Simulation summary

compound; theory; remark; electron barrier [eV]; hole barrier [eV]; measured
1L GaSe/NbN(100) interface; r2SCAN+rVV10 with HSE06 band edges; this method failed a lab check: a barrier's change between two contacts, against spectra; 0.320; 2.67; -
Pb(111) (Fm-3m)/PrOI(001) (P4/nmm); r2SCAN+rVV10 with HSE06 band edges; "this method failed a lab check: a barrier's change between two metals on one substrate; 4f levels left out"; 1.18; 3.14; -
1L MoTe2/TiC(100) interface; r2SCAN+rVV10 with HSE06 band edges; this method failed a lab check: a barrier's change between two contacts, against spectra; 0.578; 0.798; -
interface between LaSi2 and GaP(001); r2SCAN with HSE06 band edges; "this method failed a lab check: a barrier's change between two contacts on one III–V crystal; this method failed a lab check: a barrier's change between two nitrides or other such compounds on Si or Ge"; 1.44; 0.793; -
Fm-3m InTe(110) on I4mm BaSrTi2O6(100) [perovskite (110)]; r2SCAN+rVV10 with HSE06 band edges; this method failed a lab check: a barrier's change between two metals on one substrate; 0.20; 3.11; -
La4Rh3 on β-Ga2O3(001); r2SCAN with HSE06 band edges; this method failed its lab check; 0.11; 4.08; -
Ru on Si(110); r2SCAN with HSE06 band edges; this method failed a lab check: a barrier's change between two nitrides or other such compounds on Si or Ge; 0.523; 0.596; Ru on Si: Schottky barrier for electrons = 0.76 eV (300 K, n-type, highest reported value)
InTe(100) (Fm-3m)/AlN(0001)A (P63mc), lattice match 2; r2SCAN+rVV10 with HSE06 band edges; this method failed a lab check: a barrier's change between two metals on one substrate; 2.61; 3.03; -
Al(111) (Fm-3m)/GeAsSe(001) (Pnna), lattice match 2; r2SCAN+rVV10 with HSE06 band edges; this method failed a lab check: a barrier's change between two metals on one substrate; 0.921; 1.36; -
interface between V3Ge and GaP(001); r2SCAN with HSE06 band edges; this method failed its lab check; 1.33; 0.91; -
LaMg(100) (Pm-3m)/AgInTe2(001) (I-42d); r2SCAN+rVV10 with HSE06 band edges; this method failed a lab check: a barrier's change between two metals on one substrate; 0.06; 0.74; -
interface between MoSi2 and AlSb(001); r2SCAN with HSE06 band edges; "this method failed a lab check: a barrier's change between two contacts on one III–V crystal; this method failed a lab check: a barrier's change between two nitrides or other such compounds on Si or Ge"; 1.04; 0.53; -